DFT results

We ran r²SCAN on ScNb2Al4 (space group I4/mmm) and found that its real part of the relative permittivity at 633 nm is 4.5 and its imaginary relative permittivity (2nk) at 633 nm is 19.
When BaY2ZnO5 (space group Pnma) is calculated with r²SCAN, the Ba-projected ⟨ωph⟩ is 98 1/cm, the Y-projected ⟨ωph⟩ is 198 1/cm, the Zn-projected ⟨ωph⟩ is 197 1/cm and the O-projected ⟨ωph⟩ is 370 1/cm.
We ran DD-r2SCANH+SOC on Ba4Hf3O10 (space group I4/mmm) and found that its theoretical smallest valence-to-conduction band gap at the same k-point is 6.229 eV.
When electron transport in SbO(AsO4) (space group P212121) is calculated with HSE06 + SOC, the highest power factor normalised by the relaxation time at 600 K is 7.3 ×10¹⁰ W/(m K² s) and the highest power factor normalised by the relaxation time at 900 K is 13 ×10¹⁰ W/(m K² s).
We ran r2SCAN+rVV10 on the (110) face of AgCd2AlTe4 (space group I-42m) and found that its CBM depth below vacuum (semi-local functional) is 4.07 eV and its surface ionisation potential from a semi-local functional is 5.47 eV.
When Cl_O in In6TeO12 (space group R-3) (18f (0.02, 0.22, 0.4), growth conditions giving the lowest defect formation energy) is calculated with r2SCAN with HSE06 band edges, the charge-state 0 formation energy (EF at the VB maximum) is 2.78 eV.
When HfZrCuSi4 (space group Cmcm) is calculated with r²SCAN, the N(EF) with SOC is 0.25 per eV per atom and the cohesive energy per atom with spin-orbit coupling (SOC) is 5.43 eV per atom.
When Sr2Ir3O8 (space group C2/m) is calculated with PBEsol+DMFT at 600 K, paramagnetic, the mass renormalisation factor within DMFT is 1.59, the electronic specific heat coefficient γ per formula unit from dynamical mean-field theory is 52.2 mJ/(mol K²), the DMFT instantaneous local magnetic moment is 1.381 Bohr magnetons, the long-time local moment from DMFT is 0.47 Bohr magnetons and the gap in the paramagnetic DMFT spectral function is 0.0 eV.
We ran r²SCAN on Ag3InGa2 (space group Pmmn) and found that its average volume of silver atoms by Bader partitioning is 18.7 Å³, its average volume of indium atoms by Bader partitioning is 19.2 Å³ and its average volume of gallium atoms by Bader partitioning is 17.1 Å³.
We ran r²SCAN on NiSbAs (space group Pmn21) and found that its mean imaginary part of the interband dielectric function from 800 to 2500 nm is 25.
When Ca2GaIrO6 (space group P21/c) is calculated with r²SCAN, the EFG Vzz (Ca) is -2.36 ×10²¹ V/m², the quadrupole asymmetry parameter for calcium is 0.15, the magnitude of CQ(Ca) is 2.33 MHz, the highest nuclear quadrupole resonance frequency of calcium is 0.498 MHz, the EFG Vzz (Ga) is 4.23 ×10²¹ V/m² and the quadrupole asymmetry parameter for gallium is 0.25.
We ran rVV10 on HgP2 (space group P63/mmc) (at 4 GPa) and found that its density of states within about 0.2 eV of the Fermi energy is 0.133 states/eV per atom.
When Ca4Bi3 (space group I-43d) is calculated with r2SCAN+rVV10, the bulk modulus B0 is 39 GPa.
When the (110) surface of In2SnTe (space group I-42d) (ending in In over SnTe, from the bulk band edges) is calculated with r2SCAN+rVV10, the CBM depth below vacuum is 4.53 eV.
When LaCrN3 (space group C2/c) is calculated with r²SCAN, the cell volume per atom is 14.8 Å3/atom.
When Y2MnNi4P3 (space group P-4m2) is calculated with GGA-PBEsol, the ΔHf is -0.94 eV per atom.